DFT results

Task: estimate the DFT (r2SCAN) result for FeNi$_4$Pt$_3$ (C2/m).
Answer: total magnetization per formula unit 7.24 μ_B

Task: estimate the DFT (r2SCAN) result for MnFeOs$_3$ (Cmcm).
Answer: total spin moment per formula unit 0.00 μB

Q: What does DFT (r2SCAN) give for KCuHfS$_3$ (P2$_1$/m)?
A: The net moment per formula unit is 0.00 μB.

Task: estimate the DFT (r2SCAN) result for Rb$_2$Na$_4$Te$_3$ (I4/mmm).
Answer: total spin moment per formula unit 0.00 μB

Q: What does DFT (r2SCAN) give for Cs$_2$CoO$_3$ (Cmce)?
A: The total magnetic moment is 0.00 μB per formula unit.

Q: What does DFT (r2SCAN) give for Rb$_6$K$_6$WO$_6$ (R-3)?
A: The magnetic moment is 0.00 μB/formula unit.

Q: What does DFT-PBEsol give for Fe$_2$NbSn (Fm-3m)?
A: The total spin moment is 0.00 μB per formula unit.

Task: estimate the optB88-vdW result for Cu$_3$AgBr$_2$Cl$_6$ (Cm).
Answer: total magnetic moment 0.00 μB/formula unit

Q: What does DFT (r2SCAN) give for PdTe5 (P2/m)?
A: The net magnetic moment is 0.00 μB per formula unit.

Q: What does DFT (r2SCAN) give for Ba2FeNbO6 (Fm-3m)?
A: The magnetic moment is 0.00 μB per formula unit.

Q: What does DFT (r2SCAN) give for Mg$_2$Ni$_6$C (Fm-3m)?
A: The net magnetic moment is 0.00 μB per formula unit.

Task: estimate the r2SCAN+rVV10 result for Cs2Ni3Te4 (Ibam).
Answer: net magnetic moment 0.41 μB/formula unit

Q: What does LDA+U give for barium manganite (P6$_3$mc) (remark: not the ground state)?
A: The total spin moment per formula unit is 3.0 μB.

Task: estimate the DFT (r2SCAN) result for T2-Ta$_5$SiB$_2$ (I4/mcm).
Answer: total spin moment 0.00 μB per formula unit

Q: What does DFT (r2SCAN) give for Hf3Te4 (C2/m)?
A: The total spin moment is 0.00 μB per formula unit.

Task: estimate the DFT (r2SCAN) result for Sc(NH3)Cl3 (P-1).
Answer: total spin moment 0.00 μB/formula unit

Task: estimate the DFT (r2SCAN) result for Eu$_2$NiN (Cmcm).
Answer: net magnetic moment 13.09 μB/formula unit

Q: What does DFT (r2SCAN) give for Ge$_2$NbN$_4$ (P6$_3$/mmc) (remark: the magnetic order is undecided)?
A: The net magnetic moment is 0.89 μB per formula unit.

Task: estimate the hybrid DFT (HSE06) result for RaNiO$_3$ (P6$_3$/mmc).
Answer: net moment per formula unit 0.00 μB

Q: What does DFT (r2SCAN) give for SmNi2Sb2 (P4/nmm) (remark: 4f moments left out)?
A: The total spin moment per formula unit is 0.00 μB.

Q: What does DFT (r2SCAN) give for Ta$_3$In (Pm-3n)?
A: The net magnetic moment is 0.00 μB per formula unit.

Task: estimate the hybrid DFT (HSE06) result for CuMn$_2$InTe$_4$ (I-42m).
Answer: total magnetic moment per formula unit 0.00 μB

Q: What does DFT (r2SCAN) give for RaRu$_2$O$_6$ (Fd-3m)?
A: The magnetic moment is 0.00 μB per formula unit.

Q: What does hybrid DFT (HSE06) give for Li2SrSiO4 (I-42m)?
A: The net moment per formula unit is 0.00 μB.

Task: estimate the DFT (r2SCAN) result for BaGdO$_3$ (Imma).
Answer: magnetic moment per formula unit 6.0 μB

Q: What does PBE+D3(BJ) give for VNb$_3$S$_4$Se$_4$ (P3m1) (remark: another spin order may be lower)?
A: The total magnetic moment per formula unit is 1.01 μB.

Q: What does WC give for Hf4Cr2IrRh (P4/mmm) (remark: another spin order may be lower)?
A: The total spin moment is 1.61 μB per formula unit.

Q: What does r2SCAN+rVV10 give for CsPS$_4$ (C2/m)?
A: The total spin moment per formula unit is 0.00 μB.

Task: estimate the DFT (r2SCAN) result for Sr$_2$PdC$_3$ (P-3m1).
Answer: magnetic moment 0.00 μB/formula unit

Q: What does hybrid DFT (HSE06) give for LiLaO$_2$ (P2$_1$/c)?
A: The magnetic moment is 0.00 μB per formula unit.

Task: estimate the r2SCAN+rVV10 result for La$_2$NiSi (Amm2).
Answer: total magnetic moment 0.00 μB per formula unit

Q: What does DFT (r2SCAN) give for K$_3$TiCl$_6$ (R-3) (remark: another spin order may be lower)?
A: The magnetic moment is 1.0 μB/formula unit.